DFT results

- Rb2BaPb2Te4 [C2/m]: GGA-PBEsol volume of the conventional unit cell (18 atoms) 721.9 Å³
- monoclinic ordered CuIn0.5Al0.5O2 [#12]: GGA-PBEsol volume of the conventional unit cell (16 atoms) 188.8 Å³, volume per atom 11.80 Å³
- monoclinic KNaBiAs (potassium sodium bismuth arsenide) [#14]: r2SCAN+rVV10 volume of the conventional unit cell (16 atoms) 505.3 Å³, volume per atom 31.58 Å³
- wurtzite AlN [P63mc]: GGA-PBEsol volume of the conventional unit cell 41.85 Å³, number of atoms in the cell 4
- monoclinic Mg2CrTi2O8 (magnesium chromium titanium oxide) [#14]: r2SCAN+U volume of the conventional unit cell (26 atoms) 262.6 Å³
- monoclinic Rb6ClBr5 [#12]: GGA-PBEsol volume of the conventional unit cell 795.3 Å³, number of formula units Z 2
- anti-Ruddlesden-Popper Sr4P2O: r2SCAN meta-GGA volume of the conventional unit cell (Z = 2) 369.2 Å³
- monoclinic Ga4BNP4 [#8]: GGA-PBEsol volume of the conventional unit cell 325.6 Å³, number of atoms in the cell 20, volume per atom 16.28 Å³
- orthorhombic TiNbSi4 (titanium niobium silicide) [#38]: GGA-PBEsol volume of the conventional unit cell (12 atoms) 171.8 Å³
- rhombohedral Ba6Lu2Mo3O18 (barium lutetium molybdenum oxide) [#166]: r2SCAN meta-GGA volume of the conventional unit cell (hexagonal axes) 1261 Å³, number of formula units Z 3, volume per atom 14.49 Å³
- tetragonal Ca2AgInTe4 (calcium silver indium telluride) [#121]: PET-MAD-S 1.6+D3(BJ) (machine-learned potential) volume of the conventional unit cell (Z = 2) 609.5 Å³
- tetragonal intermetallic La3ZnSn2 [#123]: DFT-LDA volume of the conventional unit cell 164.2 Å³, number of formula units Z 1